ordered Sc0.5Ga0.25Al0.25N (space group No. 12), pressure: 8 GPa by r2SCAN+rVV10 => volume 9.8 Å³ per atom
cubic CdTe, vacancy–In defect pair (Vac_{Cd}–In_{Cd}) by DFT-HSE06 => net spin moment (charge +1) 0 μB, net spin moment (charge -1) 0 μB
ordered In0.25Al0.75N (space group No. 8) by DFT-r2SCAN (remark: without LO-TO splitting) => highest zone-center phonon 743 cm⁻¹
C12H12N2O3S (space group No. 2) by r2SCAN+rVV10 => distance to the next valence band 0.25 eV
BeCN2 (space group No. 119) by r2SCAN shifted to the HSE06 gap => calculated onset above band gap 0.98 eV, onset of direct absorption at 10 per μm 6.51 eV, direct absorption at 589 nm 0.00 per μm, efficiency of an ideal solar cell 0.5 μm thick by direct absorption 0.0 %
La2O3-TiO2 glass (47.1 mol% La2O3, balance TiO2) by r2SCAN+rVV10 (remark: a learned potential made the glass) => harmonic heat capacity (100 K) 0.188 J/(g K), harmonic heat capacity (150 K) 0.271 J/(g K), harmonic heat capacity (200 K) 0.331 J/(g K), harmonic heat capacity (250 K) 0.373 J/(g K), harmonic heat capacity (300 K) 0.402 J/(g K), harmonic heat capacity (400 K) 0.439 J/(g K)
Mg14SnSb (space group No. 187) by DFT-r2SCAN => nearest neighbours (Mg–Mg) 3.13 Å, nearest neighbours (Mg–Sb) 3.17 Å, nearest neighbours (Mg–Sn) 3.17 Å
MgCd4S5 (space group No. 160) by DFT-HSE06 => electronic permittivity 4.84, refractive index 2.20, birefringence 0.009, reflectance below the gap 0.141, electronic polarisability 32.9 Å³ per formula unit
SrZrSe3 (space group No. 62), 600 K by r2SCAN+rVV10 => cubic forces at classical thermal displacements percent of harmonic 27, four phonon percent of heat carrying phonons scattering 16, tunnelling percent of conductivity 28
Sc17Ir6ReO36 (space group No. 1) by DFT-r2SCAN (remark: the magnetic order is undecided) => largest atomic moment 0.96 μB, magnetisation 0.03 T, lead of parallel spins over the best other order 0.0 meV per magnetic atom
C16H18Cu4I4N6 (space group P-1) by r2SCAN+rVV10 => electron mass (at 5° from a) 7.4 m_e, electron mass (at 2° from b) 9.2 m_e
FrHg3F7 (space group No. 12) by DFT-r2SCAN => electron mass (at 15° from [10−1]) 0.41 m_e, electron mass (along b) 0.42 m_e, electron mass (at 3° from [101]) 0.46 m_e
CuInSb (space group No. 107), at the lattice parameters of AgInSb by rev-vdW-DF2 (remark: doubtful) => mean Fermi velocity 8.372 10⁵ m/s
kesterite Ag2ZnSnTe4 by DFT-HSE06 => calculated least direct gap 0.86 eV
RbH2PO3S (space group No. 8) by DFT-r2SCAN => hole mass (at 10° from a) 6.7 m_e, hole mass (along b) 8.2 m_e, hole mass (at 10° from the normal to the ab plane) 12 m_e
LaAu2Al (space group No. 166) by DFT-r2SCAN => interband ε2 (3 eV) 8.3, interband ε2 (5 eV) 7.0